Formula; Space group; Method; Result
orthorhombic tantalum pentoxide (Ta2O5); Pbam, #55; DFT (r2SCAN); "Ta-projected ⟨ωph⟩ 195 1/cm; O-projected ⟨ωph⟩ 449 1/cm"
trigonal SrCa2P2; P-3m1, #164; r2SCAN+rVV10; "Sr-projected ⟨ωph⟩ 101 1/cm; Ca-projected ⟨ωph⟩ 184 1/cm; P-projected ⟨ωph⟩ 214 1/cm"
BaSr2In6O12; P-6; DFT (r2SCAN); "Ba-projected ⟨ωph⟩ 96 1/cm; Sr-projected ⟨ωph⟩ 163 1/cm; In-projected ⟨ωph⟩ 171 1/cm; O-projected ⟨ωph⟩ 389 1/cm"
Ba2NiFe10Sn2O22; P-3m1; r2SCAN+U; "Ba-projected ⟨ωph⟩ 91 1/cm; Ni-projected ⟨ωph⟩ 239 1/cm; Fe-projected ⟨ωph⟩ 260 1/cm; Sn-projected ⟨ωph⟩ 207 1/cm; O-projected ⟨ωph⟩ 431 1/cm"
Mg3BiSb; P21/m; r2SCAN+rVV10; "Mg-projected ⟨ωph⟩ 202 1/cm; Bi-projected ⟨ωph⟩ 68 1/cm; Sb-projected ⟨ωph⟩ 100 1/cm"
suolunite (Ca2Si2O5(OH)2·H2O); Fdd2, #43; DFT (r2SCAN); "Ca-projected ⟨ωph⟩ 212 1/cm; H-projected ⟨ωph⟩ 1652 1/cm; Si-projected ⟨ωph⟩ 591 1/cm; O-projected ⟨ωph⟩ 467 1/cm"
tetragonal Sr2Ca2BiSbO; I4mm, #107; r2SCAN+rVV10; "Sr-projected ⟨ωph⟩ 106 1/cm; Ca-projected ⟨ωph⟩ 190 1/cm; Bi-projected ⟨ωph⟩ 77 1/cm; Sb-projected ⟨ωph⟩ 102 1/cm; O-projected ⟨ωph⟩ 286 1/cm"
Ag2HgSnTe2Se2; C2; r2SCAN+rVV10; "Ag-projected ⟨ωph⟩ 76 1/cm; Hg-projected ⟨ωph⟩ 55 1/cm; Sn-projected ⟨ωph⟩ 131 1/cm; Te-projected ⟨ωph⟩ 107 1/cm; Se-projected ⟨ωph⟩ 141 1/cm"
tetragonal BaAu2O4; I41/a, #88; DFT (r2SCAN); "Ba-projected ⟨ωph⟩ 102 1/cm; Au-projected ⟨ωph⟩ 154 1/cm; O-projected ⟨ωph⟩ 445 1/cm"
tetragonal Ba2Sr2Bi2O; I4/mmm, #139; r2SCAN+rVV10; "Ba-projected ⟨ωph⟩ 75 1/cm; Sr-projected ⟨ωph⟩ 118 1/cm; Bi-projected ⟨ωph⟩ 68 1/cm; O-projected ⟨ωph⟩ 251 1/cm"
orthorhombic tin(II) chloride fluoride (SnClF); Pnma, #62; r2SCAN+rVV10; "Sn-projected ⟨ωph⟩ 100 1/cm; Cl-projected ⟨ωph⟩ 143 1/cm; F-projected ⟨ωph⟩ 235 1/cm"
monoclinic CaVP4O12; C2/c, #15; r2SCAN+U; "Ca-projected ⟨ωph⟩ 228 1/cm; V-projected ⟨ωph⟩ 256 1/cm; P-projected ⟨ωph⟩ 642 1/cm; O-projected ⟨ωph⟩ 528 1/cm"
B1 lutetium nitride; -; DFT (r2SCAN); "centroid of the phonon DOS 292 1/cm; Debye temperature from the first moment of the phonon density of states 560 K; max. phononic bandgap width 0 1/cm; E_ZPE 54.3 meV/atom; cv at 298 K 0.218 kJ/(kg K)"
MgCdZn2Te4; I-42m; r2SCAN+rVV10; "Mg-projected ⟨ωph⟩ 237 1/cm; Cd-projected ⟨ωph⟩ 98 1/cm; Zn-projected ⟨ωph⟩ 133 1/cm; Te-projected ⟨ωph⟩ 108 1/cm"
monoclinic NbSe2Br2; C2/m, #12; r2SCAN+rVV10; "Nb-projected ⟨ωph⟩ 218 1/cm; Se-projected ⟨ωph⟩ 165 1/cm; Br-projected ⟨ωph⟩ 125 1/cm"
trigonal Au7P10I; P-31m, #162; DFT (r2SCAN); "Au-projected ⟨ωph⟩ 76 1/cm; P-projected ⟨ωph⟩ 344 1/cm; I-projected ⟨ωph⟩ 60 1/cm"